PET-OMAD-S+D3(BJ) (machine-learned potential) predicts that Sc6AlN7 (R-3m) has a formation energy of -2.10 eV atom⁻¹.
r2SCAN gives Chevrel phase LiMo6S8 a formation energy of -0.88 eV atom⁻¹.
r2SCAN predicts that B2 TaRu (Pm-3m) has a formation energy of -0.33 eV atom⁻¹.
r²SCAN+rVV10 predicts that Na3LuCl6 (P21/c) has a formation energy of -2.35 eV atom⁻¹.
r2SCAN gives BaZn2 (P6/mmm) a formation energy of -0.20 eV atom⁻¹.
r²SCAN+rVV10 gives Cd3AsI3 (Cm) a formation energy of -0.49 eV atom⁻¹.
r²SCAN+rVV10 gives HgI4 (Cmcm) a formation energy of -0.12 eV atom⁻¹.
r2SCAN gives Ba2Cu2Se (R-3m) a formation energy of -0.88 eV atom⁻¹.
r²SCAN+rVV10 gives K2NiBr2Cl2 (I4/mmm) a formation energy of -1.62 eV atom⁻¹.
r2SCAN predicts that TiRu2 (I4/mcm) (remark: doubtful: it includes the strain energy of another functional's geometry) has a formation energy of 0.07 eV atom⁻¹.
r2SCAN predicts that LaAcO3 (P3m1) has a formation energy of -3.63 eV atom⁻¹.
HSE06 predicts that Ba2HfS4 (I4/mmm) has a formation energy of -2.14 eV atom⁻¹.
r2SCAN gives BaNbO2N (P31) a formation energy of -2.54 eV atom⁻¹.
r2SCAN predicts that CaNi2Ge (P63/mmc) has a formation energy of -0.45 eV atom⁻¹.
r²SCAN+U+rVV10 gives Cs2NiMnCl6 (P-3m1) a formation energy of -1.79 eV atom⁻¹.
r2SCAN gives AcPaO4 (R-3m) a formation energy of -3.94 eV atom⁻¹.
r²SCAN+U predicts that CsFeO2 (Ima2) has a formation energy of -1.77 eV atom⁻¹.
PBEsol gives half-Heusler MgAgAs a formation energy of -0.23 eV atom⁻¹.
r2SCAN gives ReOsB4 (P-6m2) a formation energy of -0.37 eV atom⁻¹.
PBEsol gives Li2Fe4S7 (P1) a formation energy of -0.50 eV atom⁻¹.
PBEsol predicts that YZr2 (P6/mmm) has a formation energy of 0.06 eV atom⁻¹.
LAK gives Ru3Al (Immm) (remark: doubtful: it includes the strain energy of another functional's geometry) a formation energy of -0.20 eV atom⁻¹.
r²SCAN+rVV10 gives K2CaMgBi2 (Pmc21) a formation energy of -0.72 eV atom⁻¹.
r2SCAN predicts that LiSr2Ni3 (P63/mmc) (no spin) has a formation energy of 0.01 eV atom⁻¹.